Computed values

Formula, Space group, Functional, Result
K2Cu2MgCl6, C2/m, r2SCAN + spin-orbit coupling, spin-splitting energy ΔE (VB) 0.00 meV; linear spin-splitting coefficient for holes 0.00 eV Å; spin splitting of the conduction band 0.00 meV; spin-splitting coefficient αCB 0.00 eV Å
C23H28NO3P, P1, r2SCAN + spin-orbit coupling, spin-splitting energy ΔE (VB) 0.00 meV; spin splitting of the conduction band 0.00 meV
NbO2F, Imma, r2SCAN + spin-orbit coupling, spin-splitting energy ΔE (VB) 0.00 meV; linear spin-splitting coefficient for holes 0.00 eV Å; ΔSO (conduction band) 0.13 eV; spin splitting of the conduction band 0.00 meV; spin-splitting coefficient αCB 0.00 eV Å
K3Na3CdBr8, R-3m, r2SCAN + spin-orbit coupling, spin-splitting energy ΔE (VB) 0.00 meV; linear spin-splitting coefficient for holes 0.00 eV Å; spin splitting of the conduction band 0.00 meV; spin-splitting coefficient αCB 0.00 eV Å
cervantite (SbO2), -, r2SCAN + spin-orbit coupling, spin-splitting energy ΔE (VB) 0.00 meV; spin splitting of the conduction band 0.00 meV
Rb3MgHg2F9, P-3m1, r2SCAN + spin-orbit coupling, spin-splitting energy ΔE (VB) 0.00 meV; linear spin-splitting coefficient for holes 0.00 eV Å; spin splitting of the conduction band 0.00 meV; spin-splitting coefficient αCB 0.00 eV Å
RbTa3O6(TeO3)2, Pbcm, r2SCAN + spin-orbit coupling, spin-splitting energy ΔE (VB) 0.00 meV; linear spin-splitting coefficient for holes 0.00 eV Å; spin splitting of the conduction band 0.00 meV; spin-splitting coefficient αCB 0.00 eV Å
Cs2NiTe2, Immm, r2SCAN + spin-orbit coupling, spin-splitting energy ΔE (VB) 0.00 meV; linear spin-splitting coefficient for holes 0.00 eV Å; spin splitting of the conduction band 0.00 meV; spin-splitting coefficient αCB 0.00 eV Å
Li3Sr2TaN4, Pnnm, r2SCAN + spin-orbit coupling, spin-splitting energy ΔE (VB) 0.00 meV; linear spin-splitting coefficient for holes 0.00 eV Å; spin splitting of the conduction band 0.00 meV; spin-splitting coefficient αCB 0.00 eV Å
C9H19O5P, P-1, r2SCAN + spin-orbit coupling, spin-splitting energy ΔE (VB) 0.00 meV; linear spin-splitting coefficient for holes 0.00 eV Å; spin splitting of the conduction band 0.00 meV; spin-splitting coefficient αCB 0.00 eV Å
Cs2Ag2GeS4, Fddd, r2SCAN + spin-orbit coupling, spin-splitting energy ΔE (VB) 0.00 meV; linear spin-splitting coefficient for holes 0.00 eV Å; spin splitting of the conduction band 0.00 meV; spin-splitting coefficient αCB 0.00 eV Å
K2SiN2, Ibam, r2SCAN + spin-orbit coupling, spin-splitting energy ΔE (VB) 0.00 meV; linear spin-splitting coefficient for holes 0.00 eV Å; spin splitting of the conduction band 0.00 meV; spin-splitting coefficient αCB 0.00 eV Å
K2TlAcO4, P2/m, r2SCAN + spin-orbit coupling, spin-splitting energy ΔE (VB) 0.00 meV; linear spin-splitting coefficient for holes 0.00 eV Å; spin splitting of the conduction band 0.00 meV; spin-splitting coefficient αCB 0.00 eV Å
Cu2MgSi4O12, P-1, r2SCAN + spin-orbit coupling, spin-splitting energy ΔE (VB) 0.00 meV; linear spin-splitting coefficient for holes 0.00 eV Å; spin splitting of the conduction band 0.00 meV; spin-splitting coefficient αCB 0.00 eV Å
perovskite SrHfS3, Pnma, r2SCAN + spin-orbit coupling, spin-splitting energy ΔE (VB) 0.00 meV; linear spin-splitting coefficient for holes 0.00 eV Å; spin splitting of the conduction band 0.00 meV; spin-splitting coefficient αCB 0.00 eV Å
KLaGeS4, P21, r2SCAN + spin-orbit coupling, spin-splitting energy ΔE (VB) 0.00 meV; spin splitting of the conduction band 0.00 meV